DFT results

crystal; space group; case; method; result
YRu2Ge2; I4/mmm, no. 139; -; r²SCAN; "critical temperature for superconductivity with Coulomb parameter μ* = 0.10 0.00 K; critical temperature for superconductivity with Coulomb parameter μ* = 0.16 0.00 K"
Li2Mn3I8; R-3m, no. 166; -; r2SCAN+U+rVV10; Curie–Weiss temperature 1.3 K
interface between Ti3Pd5 and Si(110); -; -; r²SCAN; energy per unit interface area -0.05 J/m^2
Cu12Ge3Si; P4/mmm; -; r²SCAN; "wavelength of the reflectance dip 420 nm; reflectivity at the dip 39 %"
CaGa2S4 (calcium gallium sulfide); Fddd, no. 70; F_S center, lattice site 32h, frac. coords 0.0 0.34 0.5, in the growth limit where the defect forms most readily; r2SCAN with HSE06 band edges; formation energy with the Fermi level at midgap 1.63 eV
Mg4Rh2PdAu; R-3m, no. 166; -; r²SCAN; computed band gap 0.00 eV
WMoSe4; P-6m2, no. 187; -; r2SCAN shifted to the HSE06 gap + SOC; "static index of refraction (electronic only) 3.53; electronic dielectric constant 12.5; n(589 nm) 4.25; double refraction at long wavelengths 0.730; birefringence (λ = 589 nm) 1.317; photon energy hν at the 1 per micron onset of direct absorption 1.68 eV"
Cs4KZn3F12; Im-3m; -; r²SCAN; "volume magnetization μ0M 0.035 T; Fermi-level spin polarization -100 %"
Ta2Fe3Sn; P63/mmc, no. 194; -; r²SCAN; "shortest Fe–Fe bond length 2.34 Å; nearest-neighbour Fe–Sn distance 2.59 Å; nearest-neighbour Ta–Fe distance 2.92 Å"
Ca3In2(SeO3)6; R-3c, no. 167; -; r²SCAN; "number of 5s electrons per indium atom in filled states 0.5; barycentre of the filled part of the In 5s band referenced to the valence band edge Ev -5.66 eV; number of 5p electrons per indium atom in filled states 0.8; barycentre of the filled part of the In 5p band referenced to the valence band edge Ev -4.19 eV; number of 4p electrons per selenium atom in filled states 2.1; barycentre of the filled part of the Se 4p band referenced to the valence band edge Ev -4.72 eV"
Sc4RhCo2Hg; R-3m, no. 166; (0001) biaxial strain, ε = +1.2%; HSE12; magnetization M 0.35 μB per atom
Cs2RbIrCl6; Fm-3m, no. 225; -; r2SCAN+rVV10; "electron DOS mass mde 2.2 mₑ; effective density of states at the conduction band edge at 300 K 8.1e+19 per cm³; energy of the next conduction band above the lowest one 0.21 eV; effective mass of a hole (m*h) 5.1 mₑ; hole DOS mass mdh 16 mₑ; Nv at 300 K 1.6e+21 per cm³"